ordered Sn$_{0.5}$Si$_{3.5}$C in Cm, -1.6% (001) biaxial strain by PBEsol => density of states within about 0.2 eV of the Fermi energy 0.090 states/eV per atom, total energy per atom referenced to zero strain 6.056 meV atom⁻¹, half-trace of the in-plane stress tensor (compression negative) -3.516 GPa
Cu$_3$Pt in Pm$\bar{3}$m by vdW-DF2 => density of states within about 0.2 eV of the Fermi energy 0.418 states/eV per atom, average Fermi velocity 6.325 10⁵ m/s
RuZr$_2$ in I4/mmm by vdW-DF-cx => density of states within about 0.2 eV of the Fermi energy 0.933 states/eV per atom, average Fermi velocity 3.463 10⁵ m/s, isotropically averaged Drude plasma energy 4.658 eV, ab-plane unscreened plasma frequency 5.233 eV, ħω_p,c 3.213 eV, ρ$_{0λ}$ averaged over transport directions 9.636 10⁻¹⁶ Ω m²
β-molybdenum monoboride in Cmcm, +1% (100) biaxial strain by PBEsol => density of states within about 0.2 eV of the Fermi energy 0.458 states/eV per atom, average Fermi velocity 5.722 10⁵ m/s, total energy per atom referenced to zero strain 3.858 meV atom⁻¹, half-trace of the in-plane stress tensor (compression negative) 6.006 GPa
Hf$_2$Pt$_3$RuSi$_4$ in P$\bar{4}$m2, P = 15 GPa by M06-SX => density of states within about 0.2 eV of the Fermi energy 0.212 states/eV per atom
Sb (antimony) in Im$\bar{3}$m, P = 4 GPa by PBEsol+SOC => density of states within about 0.2 eV of the Fermi energy 0.574 states/eV per atom, average Fermi velocity 14.86 10⁵ m/s
Zr2N2Te in P63/mmc, at 5 GPa by HSE06 => density of states within about 0.2 eV of the Fermi energy 0.044 states/eV per atom
Al$_2$Cu$_4$NiTi in Pmmm, +2% (010) biaxial strain by optB86b-vdW => density of states within about 0.2 eV of the Fermi energy 0.616 states/eV per atom
Bi (bismuth) in P6$_3$/mmc, (11$\bar{2}$0) facet, 10.7 Å thick by r2SCAN (remark: doubtful) => density of states within about 0.2 eV of the Fermi energy 0.052 states/eV per atom
B$_4$CaNb in P6/mmm by TM => density of states within about 0.2 eV of the Fermi energy 0.323 states/eV per atom
BiCuPb in F$\bar{4}$3m, P = 3 GPa by SG4 => density of states within about 0.2 eV of the Fermi energy 0.320 states/eV per atom, average Fermi velocity 6.204 10⁵ m/s
CuSiZn in F$\bar{4}$3m, with the lattice vectors of AuCuSi by PBEsol => density of states within about 0.2 eV of the Fermi energy 0.312 states/eV per atom, average Fermi velocity 10.38 10⁵ m/s, isotropically averaged Drude plasma energy 7.724 eV, ρ$_{0λ}$ averaged over transport directions 8.941 10⁻¹⁶ Ω m²
GeS$_3$Sr in Pm$\bar{3}$m by r2SCAN => density of states within about 0.2 eV of the Fermi energy 0.451 states/eV per atom, VRH shear modulus G 34.38 GPa, Young's modulus E in the Hill approximation 88.29 GPa, elastic stiffness constant C$_{11}$ 121.2 GPa, elastic stiffness constant C$_{12}$ 41.56 GPa, elastic stiffness constant C$_{44}$ 31.16 GPa
HfSnTi$_2$ in Cmcm, with the lattice vectors of Ti$_2$TaSn by r2SCAN => density of states within about 0.2 eV of the Fermi energy 0.582 states/eV per atom
NiB in Cmcm, +1.5% shear strain between [010] and [100] by SCAN => density of states within about 0.2 eV of the Fermi energy 0.272 states/eV per atom, average Fermi velocity 4.819 10⁵ m/s
C$_2$FeY$_2$ in C2/m by PBEsol => density of states within about 0.2 eV of the Fermi energy 0.612 states/eV per atom, spin polarization ratio near the Fermi energy 10.35 %, VRH shear modulus G 57.55 GPa, Young's modulus E in the Hill approximation 148.2 GPa, maximum atom-resolved spin moment 0.591 Bohr magnetons, VRH Poisson's ratio 0.288
Au$_2$PtY in I4/mmm by BEEF-vdW => density of states within about 0.2 eV of the Fermi energy 0.365 states/eV per atom, average Fermi velocity 6.503 10⁵ m/s
AgCdY$_2$ in P4/mmm, -1.2% (001) biaxial strain by mBEEF => density of states within about 0.2 eV of the Fermi energy 0.702 states/eV per atom, average Fermi velocity 4.011 10⁵ m/s, total energy per atom referenced to zero strain 1.916 meV atom⁻¹, half-trace of the in-plane stress tensor (compression negative) -0.949 GPa
Fe$_2$Si$_2$Th in I4/mmm, under uniaxial strain of -1.2% in the [100] direction by optB86b-vdW => density of states within about 0.2 eV of the Fermi energy 0.628 states/eV per atom
NpNi2Ge2 in I4/mmm, (100) surface, 4.0 Å film by rVV10 (remark: not the ground state) => density of states within about 0.2 eV of the Fermi energy 1.019 states/eV per atom, spin polarization ratio near the Fermi energy 28.73 %, maximum atom-resolved spin moment 3.600 Bohr magnetons
SiS (silicon monosulfide) in Cmc2$_1$, +2% (010) biaxial strain by LDA (remark: doubtful: the cell's symmetry or starting geometry may have kept it from a lower structure) => density of states within about 0.2 eV of the Fermi energy 0.059 states/eV per atom, total energy per atom referenced to zero strain 7.375 meV atom⁻¹, half-trace of the in-plane stress tensor (compression negative) 2.316 GPa
CdLiYb in P$\bar{6}$m2 by r2SCAN => density of states within about 0.2 eV of the Fermi energy 0.682 states/eV per atom
AlHfInTi in P4mm by r2SCAN => density of states within about 0.2 eV of the Fermi energy 0.747 states/eV per atom, average Fermi velocity 3.528 10⁵ m/s, isotropically averaged Drude plasma energy 4.346 eV, ab-plane unscreened plasma frequency 5.025 eV, ħω_p,c 2.484 eV, ρ$_{0λ}$ averaged over transport directions 11.66 10⁻¹⁶ Ω m²
Hf$_4$N$_3$ in C2/m by WC => density of states within about 0.2 eV of the Fermi energy 0.355 states/eV per atom
AlAuB$_4$ in P6/mmm by HSE12s => density of states within about 0.2 eV of the Fermi energy 0.103 states/eV per atom
BaPdGa3 in I4mm by PBEsol => density of states within about 0.2 eV of the Fermi energy 0.491 states/eV per atom, VRH shear modulus G 29.72 GPa, Young's modulus E in the Hill approximation 77.69 GPa, elastic stiffness constant C$_{11}$ 106.6 GPa, elastic stiffness constant C$_{12}$ 30.90 GPa, elastic stiffness constant C$_{13}$ 57.33 GPa
phi-AgIn$_2$ in I4/mcm, under uniaxial strain of -1.5% in the [001] direction by PBEsol => density of states within about 0.2 eV of the Fermi energy 0.396 states/eV per atom
L12 AlCu$_3$ in Pm$\bar{3}$m by HSE06 => density of states within about 0.2 eV of the Fermi energy 0.234 states/eV per atom, average Fermi velocity 13.72 10⁵ m/s
Ge$_6$PdPtSr$_2$ in Amm2 by TASK => density of states within about 0.2 eV of the Fermi energy 0.311 states/eV per atom
CoPt$_7$ in Fm$\bar{3}$m by LDA => density of states within about 0.2 eV of the Fermi energy 1.659 states/eV per atom, spin polarization ratio near the Fermi energy -26.97 %, maximum atom-resolved spin moment 1.992 Bohr magnetons
FeRh$_2$Sr$_2$ in Immm by LDA (remark: not the ground state) => density of states within about 0.2 eV of the Fermi energy 0.973 states/eV per atom, spin polarization ratio near the Fermi energy -39.24 %, maximum atom-resolved spin moment 2.741 Bohr magnetons
BiPbPd$_6$ in P4/mmm by PBEsol (remark: doubtful: the k-mesh, or the interpolation on it, may be too coarse) => density of states within about 0.2 eV of the Fermi energy 0.448 states/eV per atom